DFT results

Within r2SCAN, Ti$_{4}$CoRh$_{3}$ in P4/mmm, tetragonal is found to have an unscreened Drude plasma energy of 4.01 eV, a smallest principal value of unscreened ħω_p of 2.96 eV, a first (lowest) plasmon energy of 11.80 eV, a solar absorptivity of the opaque material of 43 %, a luminous transmittance of a 10 nm thick film of 27 % and a bandwidth of hyperbolic dispersion of 0.00 eV.

SrAgAuZn in R3m was studied in r2SCAN, where its unscreened Drude plasma energy equals 5.87 eV, its smallest principal value of unscreened ħω_p equals 3.62 eV, its first (lowest) plasmon energy equals 3.78 eV, its energy width of the transparent range above the plasmon equals 0.00 eV, its −ε$_{1}$/ε$_{2}$ at 633 nm equals 1.8 and its solar absorptivity of the opaque material equals 27 %.

Within r2SCAN, HfV$_{3}$B$_{4}$ in Pmm2, orthorhombic is found to have an unscreened Drude plasma energy of 3.27 eV, a smallest principal value of unscreened ħω_p of 2.44 eV, a first (lowest) plasmon energy of 22.55 eV, a solar absorptivity of the opaque material of 45 %, a luminous transmittance of a 10 nm thick film of 24 % and a bandwidth of hyperbolic dispersion of 0.00 eV.

Within r2SCAN, LaNiGa in P2$_{1}$/c, monoclinic is found to have an unscreened Drude plasma energy of 2.25 eV, a smallest principal value of unscreened ħω_p of 1.89 eV, a first (lowest) plasmon energy of 12.64 eV, a solar absorptivity of the opaque material of 45 %, a luminous transmittance of a 10 nm thick film of 23 % and a bandwidth of hyperbolic dispersion of 0.00 eV.

Ba$_{2}$Cu$_{3}$InGe$_{4}$ in P$\bar{4}$m2, tetragonal was studied in r2SCAN, where its unscreened Drude plasma energy equals 4.01 eV, its smallest principal value of unscreened ħω_p equals 2.38 eV, its first (lowest) plasmon energy equals 12.28 eV, its solar absorptivity of the opaque material equals 46 %, its luminous transmittance of a 10 nm thick film equals 31 % and its bandwidth of hyperbolic dispersion equals 0.00 eV.

La2NiGa3 in Fmmm was studied in r2SCAN, where its unscreened Drude plasma energy equals 2.98 eV, its smallest principal value of unscreened ħω_p equals 2.61 eV, its first (lowest) plasmon energy equals 12.81 eV, its solar absorptivity of the opaque material equals 44 %, its luminous transmittance of a 10 nm thick film equals 34 % and its bandwidth of hyperbolic dispersion equals 0.00 eV.

Within r2SCAN, YRh$_{2}$P in Cmcm, orthorhombic is found to have an unscreened Drude plasma energy of 3.52 eV, a smallest principal value of unscreened ħω_p of 2.91 eV, a −ε$_{1}$/ε$_{2}$ at 633 nm of 0.07, a solar absorptivity of the opaque material of 44 %, a luminous transmittance of a 10 nm thick film of 23 % and a ⟨ε$_{2}$^inter⟩ (800–2500 nm) of 32.

Within r2SCAN, Mg$_{4}$In$_{10}$Ga in I4/m, tetragonal is found to have an unscreened Drude plasma energy of 5.67 eV, a smallest principal value of unscreened ħω_p of 4.67 eV, a first (lowest) plasmon energy of 11.24 eV, a −ε$_{1}$/ε$_{2}$ at 633 nm of 1.7, a solar absorptivity of the opaque material of 17 % and a luminous transmittance of a 10 nm thick film of 22 %.

Within r2SCAN, Y$_{2}$Ni in Pnma, orthorhombic is found to have an unscreened Drude plasma energy of 2.66 eV, a smallest principal value of unscreened ħω_p of 2.02 eV, a first (lowest) plasmon energy of 12.35 eV, a solar absorptivity of the opaque material of 47 %, a luminous transmittance of a 10 nm thick film of 26 % and a bandwidth of hyperbolic dispersion of 0.00 eV.

Within r2SCAN, Ca3Ir2Ga4 in C2/m is found to have an unscreened Drude plasma energy of 3.31 eV, a smallest principal value of unscreened ħω_p of 1.93 eV, a first (lowest) plasmon energy of 13.93 eV, a −ε$_{1}$/ε$_{2}$ at 633 nm of 0.08, a solar absorptivity of the opaque material of 45 % and a luminous transmittance of a 10 nm thick film of 35 %.

Within r2SCAN, Y$_{5}$Ag$_{2}$Si$_{2}$ in Cmce, orthorhombic is found to have an unscreened Drude plasma energy of 2.33 eV, a smallest principal value of unscreened ħω_p of 1.51 eV, a first (lowest) plasmon energy of 13.38 eV, a −ε$_{1}$/ε$_{2}$ at 633 nm of 0.05, a solar absorptivity of the opaque material of 47 % and a luminous transmittance of a 10 nm thick film of 35 %.

Within r2SCAN, La$_{2}$Pd$_{3}$Al$_{2}$ in Cmcm, orthorhombic is found to have an unscreened Drude plasma energy of 3.08 eV, a smallest principal value of unscreened ħω_p of 2.61 eV, a first (lowest) plasmon energy of 12.41 eV, a −ε$_{1}$/ε$_{2}$ at 633 nm of 0.08, a solar absorptivity of the opaque material of 44 % and a luminous transmittance of a 10 nm thick film of 30 %.

Within r2SCAN, HfPd$_{6}$Au$_{2}$ in P4$_{2}$/mnm, tetragonal is found to have an unscreened Drude plasma energy of 4.72 eV, a smallest principal value of unscreened ħω_p of 3.87 eV, a −ε$_{1}$/ε$_{2}$ at 633 nm of 0.11, a solar absorptivity of the opaque material of 40 %, a luminous transmittance of a 10 nm thick film of 24 % and a bandwidth of hyperbolic dispersion of 0.00 eV.

V$_{2}$MoAl in P4/mmm, tetragonal was studied in r2SCAN, where its unscreened Drude plasma energy equals 3.64 eV, its smallest principal value of unscreened ħω_p equals 3.34 eV, its first (lowest) plasmon energy equals 19.77 eV, its solar absorptivity of the opaque material equals 41 %, its luminous transmittance of a 10 nm thick film equals 14 % and its bandwidth of hyperbolic dispersion equals 0.00 eV.

Within r2SCAN, Sr$_{2}$Ru$_{2}$P$_{2}$N in C2/m, monoclinic is found to have an unscreened Drude plasma energy of 3.19 eV, a smallest principal value of unscreened ħω_p of 1.86 eV, a first (lowest) plasmon energy of 15.64 eV, a solar absorptivity of the opaque material of 52 %, a luminous transmittance of a 10 nm thick film of 37 % and a bandwidth of hyperbolic dispersion of 0.00 eV.

La$_{3}$Zn$_{4}$In$_{7}$ in C2/m, monoclinic was studied in r2SCAN, where its unscreened Drude plasma energy equals 3.77 eV, its smallest principal value of unscreened ħω_p equals 3.30 eV, its first (lowest) plasmon energy equals 12.01 eV, its −ε$_{1}$/ε$_{2}$ at 633 nm equals 0.28, its solar absorptivity of the opaque material equals 37 % and its luminous transmittance of a 10 nm thick film equals 19 %.

PrPdIn$_{2}$ in I4mm, tetragonal was studied in r2SCAN, where its unscreened Drude plasma energy equals 1.36 eV, its smallest principal value of unscreened ħω_p equals 1.26 eV, its first (lowest) plasmon energy equals 12.04 eV, its solar absorptivity of the opaque material equals 43 %, its luminous transmittance of a 10 nm thick film equals 21 % and its bandwidth of hyperbolic dispersion equals 0.00 eV.

Within r2SCAN, Sc$_{2}$Ni$_{2}$Rh$_{4}$C in I4/mmm, tetragonal is found to have an unscreened Drude plasma energy of 3.92 eV, a smallest principal value of unscreened ħω_p of 3.36 eV, a first (lowest) plasmon energy of 13.03 eV, a solar absorptivity of the opaque material of 44 %, a luminous transmittance of a 10 nm thick film of 19 % and a bandwidth of hyperbolic dispersion of 0.00 eV.

ScPdCu$_{4}$ in F$\bar{4}$3m, cubic was studied in r2SCAN, where its unscreened Drude plasma energy equals 4.86 eV, its first (lowest) plasmon energy equals 8.75 eV, its −ε$_{1}$/ε$_{2}$ at 633 nm equals 0.15, its solar absorptivity of the opaque material equals 38 %, its luminous transmittance of a 10 nm thick film equals 25 % and its ⟨ε$_{2}$^inter⟩ (800–2500 nm) equals 39.

VMnAl$_{2}$ in F$\bar{4}$3m, cubic was studied in r2SCAN, where its unscreened Drude plasma energy equals 2.59 eV, its first (lowest) plasmon energy equals 18.26 eV, its −ε$_{1}$/ε$_{2}$ at 633 nm equals 0.02, its solar absorptivity of the opaque material equals 47 %, its luminous transmittance of a 10 nm thick film equals 27 % and its ⟨ε$_{2}$^inter⟩ (800–2500 nm) equals 21.

Within r2SCAN, W$_{2}$Ir$_{9}$Pd in P4/mmm, tetragonal is found to have an unscreened Drude plasma energy of 5.35 eV, a smallest principal value of unscreened ħω_p of 3.80 eV, a −ε$_{1}$/ε$_{2}$ at 633 nm of 0.01, a solar absorptivity of the opaque material of 30 %, a luminous transmittance of a 10 nm thick film of 8 % and a bandwidth of hyperbolic dispersion of 0.00 eV.

Within r2SCAN, Ta4Nb2Mo in P-1 is found to have an unscreened Drude plasma energy of 6.55 eV, a smallest principal value of unscreened ħω_p of 6.34 eV, a first (lowest) plasmon energy of 22.15 eV, a −ε$_{1}$/ε$_{2}$ at 633 nm of 0.13, a solar absorptivity of the opaque material of 32 % and a luminous transmittance of a 10 nm thick film of 25 %.

Co$_{2}$PtSb$_{6}$ in P$\bar{3}$1m, trigonal was studied in r2SCAN, where its unscreened Drude plasma energy equals 3.52 eV, its smallest principal value of unscreened ħω_p equals 3.26 eV, its first (lowest) plasmon energy equals 16.83 eV, its solar absorptivity of the opaque material equals 44 %, its luminous transmittance of a 10 nm thick film equals 11 % and its bandwidth of hyperbolic dispersion equals 0.00 eV.

Within r2SCAN, Zn$_{3}$Ga in I4/mmm, tetragonal is found to have an unscreened Drude plasma energy of 11.59 eV, a smallest principal value of unscreened ħω_p of 11.49 eV, a first (lowest) plasmon energy of 12.98 eV, a −ε$_{1}$/ε$_{2}$ at 633 nm of 2.5, a solar absorptivity of the opaque material of 10 % and a luminous transmittance of a 10 nm thick film of 15 %.